non-crystalline La–O (40 at.% La and 60 at.% O), Zr(La) center, mean over sites
functional: DFT-HSE06
remark: this method failed its lab check; a learned potential made the glass; the carrier often lies away from the defect
(0/+) defect level above the top of the valence band: 4.21 eV
(0/+) defect level below the bottom of the conduction band: 0.52 eV
(−/0) defect level above the top of the valence band: 4.23 eV
(−/0) defect level below the bottom of the conduction band: 0.50 eV
(−/+) defect level above the top of the valence band: 4.22 eV
(−/+) defect level below the bottom of the conduction band: 0.51 eV

Ge5Te4S (space group Imm2), Te vacancy, site 4d at 0 0.1 0.13
functional: r2SCAN+rVV10 with HSE06 band edges
remark: further charges may be stable
(−/0) defect level above the top of the valence band: 0.00 eV
(−/0) defect level below the bottom of the conduction band: 0.55 eV
(2−/−) defect level above the top of the valence band: 0.00 eV
(2−/−) defect level below the bottom of the conduction band: 0.55 eV

orthorhombic SnO (tin monoxide) (space group No. 31), F(O) center
functional: r2SCAN+rVV10 with HSE06 band edges
(−/+) defect level above the top of the valence band: 1.75 eV
(−/+) defect level below the bottom of the conduction band: 0.33 eV

monoclinic indium gallium arsenide (InGa2As3) (space group No. 9), C(As) center, site 4a at 0.36 0.41 0.11
functional: r2SCAN+rVV10 with HSE06 band edges
(−/0) defect level above the top of the valence band: 0.02 eV
(−/0) defect level below the bottom of the conduction band: 0.99 eV

triclinic SrSbS2F (space group No. 2), v(S) center, site 2i at 0.22 0.96 0.19
functional: r2SCAN+rVV10 with HSE06 band edges
remark: further charges may be stable
(+/2+) defect level above the top of the valence band: 1.32 eV
(+/2+) defect level below the bottom of the conduction band: 0.74 eV
(0/+) defect level above the top of the valence band: 1.40 eV
(0/+) defect level below the bottom of the conduction band: 0.66 eV

orthorhombic Ga2GeO5 (space group No. 63), Ge(i) center
functional: r2SCAN with HSE06 band edges
remark: further charges may be stable
(+/2+) defect level above the top of the valence band: 4.48 eV
(+/2+) defect level below the bottom of the conduction band: 0.07 eV
(0/+) defect level above the top of the valence band: 4.53 eV
(0/+) defect level below the bottom of the conduction band: 0.02 eV

tetragonal Ag2CdSiTe4 (space group No. 121), Te(Cd) center
functional: r2SCAN+rVV10 with HSE06 band edges
(0/+) defect level above the top of the valence band: 0.08 eV
(0/+) defect level below the bottom of the conduction band: 1.03 eV
(−/0) defect level above the top of the valence band: 0.79 eV
(−/0) defect level below the bottom of the conduction band: 0.32 eV
(2−/−) defect level above the top of the valence band: 1.02 eV
(2−/−) defect level below the bottom of the conduction band: 0.09 eV

Te3SeO8 (space group P-1), Cl on O's site, site 2i at 0.32 0.36 0.07
functional: r2SCAN+rVV10 with HSE06 band edges
remark: further charges may be stable
(+/3+) defect level above the top of the valence band: 0.82 eV
(+/3+) defect level below the bottom of the conduction band: 3.14 eV
(0/+) defect level above the top of the valence band: 2.21 eV
(0/+) defect level below the bottom of the conduction band: 1.75 eV
(−/0) defect level above the top of the valence band: 2.40 eV
(−/0) defect level below the bottom of the conduction band: 1.57 eV

tetragonal ordered KMgAs0.5P0.5 (space group No. 99), C(P) center
functional: r2SCAN+rVV10 with HSE06 band edges
(−/0) defect level above the top of the valence band: 1.20 eV
(−/0) defect level below the bottom of the conduction band: 1.07 eV

rhombohedral ZnInGaO4 (indium gallium zinc oxide) (space group No. 160), Bi(Ga) center
functional: DFT-HSE06
remark: further charges may be stable
(+/2+) defect level above the top of the valence band: 1.03 eV
(+/2+) defect level below the bottom of the conduction band: 2.00 eV
(0/+) defect level above the top of the valence band: 1.46 eV
(0/+) defect level below the bottom of the conduction band: 1.57 eV

trigonal Ba2(BO3)Br (space group No. 164), Br(i) center
functional: r2SCAN with HSE06 band edges
remark: further charges may be stable
(−/0) defect level above the top of the valence band: 0.85 eV
(−/0) defect level below the bottom of the conduction band: 4.04 eV

antiperovskite Ca3BiN (space group Pm-3m), Te on Bi's site
functional: r2SCAN with HSE06 band edges
(0/+) defect level above the top of the valence band: 1.04 eV
(0/+) defect level below the bottom of the conduction band: 0.01 eV